tetragonal CsO2 (I4/mmm) was studied in DFT (LDA), where its volume of the unit cell equals 125.3 Å³ and its number of atoms in the cell equals 6.

Within DFT (LDA), AlO (I4/mmm) is found to have a volume of the unit cell (Z = 4) of 99.97 Å³.

Within DFT (PBE), Zn3SnTe4 (P4/mmm) is found to have a volume of the unit cell (8 atoms) of 210.7 Å³.

ZnIn2TiO6 (R3) was studied in r²SCAN+D3(BJ), where its volume of the unit cell (hexagonal axes) equals 342.9 Å³, its number of atoms in the cell equals 30 and its volume per atom equals 11.43 Å³.

Within DFT (r2SCAN), Cu2AgSn (Fm-3m) is found to have a volume of the unit cell (Z = 4) of 250.2 Å³.

Within DFT (PBEsol), SrCuLaSe3 (P21/m) is found to have a volume of the unit cell of 317.9 Å³, a number of atoms in the cell of 12 and a volume per atom of 26.49 Å³.

Within hybrid DFT (HSE06), BaScIn2 (P4/mmm) is found to have a volume of the unit cell (4 atoms) of 117.4 Å³ and a volume per atom of 29.34 Å³.

LiCr2TiSe6 (P-3m1) was studied in r²SCAN+rVV10, where its volume of the unit cell equals 199.7 Å³ and its number of atoms in the cell equals 10.

Within DFT (r2SCAN), Co8Fe4AlSi3 (Pm-3m) is found to have a volume of the unit cell of 176.9 Å³ and a number of atoms in the cell of 16.

In2NP (P3m1) was studied in PET-OMat-S (machine-learned potential), where its volume of the unit cell equals 84.12 Å³, its number of formula units Z equals 1 and its volume per atom equals 21.03 Å³.

Within DFT (PBEsol), VMo2 (I4/mmm) is found to have a volume of the unit cell of 86.84 Å³ and a number of formula units Z of 2.

Within r²SCAN+U+rVV10, Rb2LiVCl6 (C2/m) is found to have a volume of the unit cell of 493.4 Å³, a number of atoms in the cell of 20 and a volume per atom of 24.67 Å³.

MgAu5P (P4/mmm) was studied in DFT (PBEsol), where its volume of the unit cell (7 atoms) equals 121.2 Å³ and its volume per atom equals 17.31 Å³.

La6AlPb (P4/mmm) was studied in DFT (PBE), where its volume of the unit cell equals 256.6 Å³ and its number of formula units Z equals 1.

ZrNbO2Cl4 (P-1) was studied in r²SCAN+D4, where its volume of the unit cell equals 341.6 Å³ and its number of formula units Z equals 2.

anatase TiO2 was studied in hybrid DFT (HSE06), where its volume of the unit cell (Z = 4) equals 135.9 Å³.

Zr2Si2AsTe (P4/nmm) was studied in DFT (r2SCAN), where its volume of the unit cell equals 247.8 Å³ and its number of formula units Z equals 2.

Ca2CuO3 (Immm) was studied in vdW-DF3-opt2, where its volume of the unit cell equals 148.3 Å³ and its number of atoms in the cell equals 12.

Within r²SCAN+U, Ir2WO6 (P321) is found to have a volume of the unit cell (27 atoms) of 288.6 Å³ and a volume per atom of 10.69 Å³.

Within DFT (r2SCAN), Y7Ge (C2/m) is found to have a volume of the unit cell (Z = 4) of 1004 Å³.

Within DFT (r2SCAN), Ru2FeSi (Fm-3m) is found to have a volume of the unit cell (Z = 4) of 202.6 Å³.

Within DFT (LDA), Pb4CI4 (I4/mmm) is found to have a volume of the unit cell of 536.6 Å³ and a number of atoms in the cell of 18.

Within OFR2, ScIrSi3 (I4mm) is found to have a volume of the unit cell (10 atoms) of 161.5 Å³.

Within DFT (r2SCAN), HfZn3 (Pm-3m) is found to have a volume of the unit cell (Z = 1) of 63.88 Å³.